phosphophyllite (Zn$_2$Fe(PO$_4$)$_2$·4H$_2$O) by r2SCAN+U -> first-neighbor distance r(H–O) 0.97 Å, first-neighbor distance r(P–O) 1.52 Å, first-neighbor distance r(Zn–O) 1.90 Å, first-neighbor distance r(Fe–O) 2.13 Å
TmBiCl$_6$ in C2 by r2SCAN+rVV10 -> first-neighbor distance r(Tm–Cl) 2.60 Å, first-neighbor distance r(Bi–Cl) 2.72 Å
Mg$_2$CuGa$_6$ in C2/m by r²SCAN -> first-neighbor distance r(Cu–Ga) 2.52 Å, first-neighbor distance r(Mg–Ga) 2.98 Å
Y$_2$PdCuAl$_4$ in Amm2 by r²SCAN -> first-neighbor distance r(Cu–Al) 2.52 Å, first-neighbor distance r(Pd–Al) 2.56 Å, first-neighbor distance r(Y–Cu) 2.87 Å, first-neighbor distance r(Y–Pd) 2.87 Å
Cu$_{15}$Ti$_2$V$_3$S$_{20}$ in P-42m by r²SCAN -> first-neighbor distance r(V–S) 2.20 Å, first-neighbor distance r(Ti–S) 2.26 Å, first-neighbor distance r(Cu–S) 2.28 Å
Ca$_3$LaP$_2$N in Immm by r²SCAN -> first-neighbor distance r(Ca–N) 2.33 Å, first-neighbor distance r(La–N) 2.40 Å, first-neighbor distance r(Ca–P) 2.84 Å
Gd2AsBr2 in P-3m1, no. 164 by r2SCAN+rVV10 -> first-neighbor distance r(Gd–As) 2.85 Å, first-neighbor distance r(Gd–Br) 2.96 Å
C8H8N8O7 in P-1 by r2SCAN+rVV10 -> first-neighbor distance r(H–N) 1.02 Å, first-neighbor distance r(C–H) 1.08 Å, first-neighbor distance r(O–N) 1.23 Å, first-neighbor distance r(C–O) 1.24 Å, NN N–N separation 1.27 Å, first-neighbor distance r(C–N) 1.32 Å
FrSnBr$_3$ in Pm-3m by r2SCAN+rVV10 -> first-neighbor distance r(Sn–Br) 2.89 Å, first-neighbor distance r(Fr–Br) 4.09 Å
Rb$_2$TcOCl$_5$ in I4mm by r2SCAN+rVV10 -> first-neighbor distance r(Tc–O) 1.65 Å, first-neighbor distance r(Tc–Cl) 2.39 Å, first-neighbor distance r(Rb–Cl) 3.40 Å
Fe$_3$B$_7$O$_{13}$F in R3c by r2SCAN+U -> first-neighbor distance r(B–O) 1.37 Å, first-neighbor distance r(Fe–O) 2.09 Å, first-neighbor distance r(Fe–F) 2.13 Å
EuCuScS$_3$ in P2$_1$/m by r²SCAN -> first-neighbor distance r(Cu–S) 2.29 Å, first-neighbor distance r(Sc–S) 2.58 Å, first-neighbor distance r(Eu–S) 2.92 Å
Ba5Ga5Pb in P-6m2 by r²SCAN -> NN Ga–Ga separation 2.67 Å, first-neighbor distance r(Ba–Ga) 3.47 Å, first-neighbor distance r(Ba–Pb) 3.47 Å
Ti$_5$Ga$_2$Sn in I4/mcm by r²SCAN -> NN Ga–Ga separation 2.60 Å, first-neighbor distance r(Ti–Ga) 2.65 Å, first-neighbor distance r(Ti–Sn) 2.84 Å
Zn(AsF6)F in Imma by r²SCAN -> first-neighbor distance r(As–F) 1.70 Å, first-neighbor distance r(Zn–F) 1.88 Å
C$_2$H$_{10}$Cl$_4$N$_2$Zn in P2$_1$2$_1$2$_1$ by r2SCAN+rVV10 -> first-neighbor distance r(N–H) 1.03 Å, first-neighbor distance r(H–C) 1.09 Å, first-neighbor distance r(H–Cl) 2.13 Å, first-neighbor distance r(Zn–Cl) 2.24 Å
CeAgF5 in C2/c by r²SCAN -> first-neighbor distance r(Ce–F) 2.12 Å, first-neighbor distance r(Ag–F) 2.25 Å
YMg$_2$Al in F-43m by r²SCAN -> NN Mg–Mg separation 3.07 Å, first-neighbor distance r(Y–Al) 3.07 Å
Cu$_7$Te$_4$ in P-3m1 by r²SCAN -> NN Cu–Cu separation 2.52 Å, first-neighbor distance r(Cu–Te) 2.56 Å
Hf$_3$NbV$_8$ in R3m by r²SCAN -> NN V–V separation 2.55 Å, first-neighbor distance r(Hf–V) 2.96 Å, first-neighbor distance r(Nb–V) 2.98 Å
Y$_{10}$In$_3$As$_3$ in P-62m by r²SCAN -> first-neighbor distance r(Y–As) 2.96 Å, first-neighbor distance r(Y–In) 3.02 Å
Yb8Ge3Sb5 in I4/mmm by r2SCAN+rVV10 -> NN Ge–Ge separation 2.52 Å, first-neighbor distance r(Yb–Ge) 2.89 Å, first-neighbor distance r(Yb–Sb) 3.00 Å, NN Sb–Sb separation 3.28 Å
C$_{18}$H$_{14}$BrNO$_2$ in P-1 by r2SCAN+rVV10 -> first-neighbor distance r(C–H) 1.08 Å, first-neighbor distance r(C–N) 1.30 Å, first-neighbor distance r(C–O) 1.32 Å, NN C–C separation 1.35 Å, first-neighbor distance r(C–Br) 1.90 Å
Cu$_2$ZnSiTe$_2$Se$_2$ in Fmm2 by r²SCAN -> first-neighbor distance r(Si–Se) 2.34 Å, first-neighbor distance r(Cu–Se) 2.41 Å, first-neighbor distance r(Si–Te) 2.52 Å, first-neighbor distance r(Zn–Se) 2.54 Å
VMo in Imma by r²SCAN -> first-neighbor distance r(V–Mo) 2.62 Å
Li$_4$FeH$_6$ in R-3c by r²SCAN -> first-neighbor distance r(Fe–H) 1.60 Å, first-neighbor distance r(Li–H) 1.95 Å
Ca$_4$HgBr$_8$ in C2/m by r2SCAN+rVV10 -> first-neighbor distance r(Ca–Br) 2.87 Å, first-neighbor distance r(Hg–Br) 3.83 Å
Cs$_3$La$_2$AcS$_6$ in C2/m by r2SCAN+rVV10 -> first-neighbor distance r(La–S) 2.92 Å, first-neighbor distance r(Ac–S) 3.00 Å, first-neighbor distance r(Cs–S) 3.50 Å
SnTe$_3$O$_8$ in Ia-3 by r²SCAN -> first-neighbor distance r(Te–O) 1.88 Å, first-neighbor distance r(Sn–O) 2.05 Å
NaUO$_2$(BO$_3$) in Pbcm by r²SCAN -> first-neighbor distance r(B–O) 1.36 Å, first-neighbor distance r(U–O) 1.81 Å, first-neighbor distance r(Na–O) 2.38 Å
MgHfIrCu in F-43m by r²SCAN -> first-neighbor distance r(Hf–Ir) 2.75 Å, first-neighbor distance r(Mg–Cu) 2.75 Å
CaCu$_4$Al$_8$ in I4/mmm by r²SCAN -> first-neighbor distance r(Cu–Al) 2.55 Å, NN Al–Al separation 2.67 Å, first-neighbor distance r(Ca–Al) 3.05 Å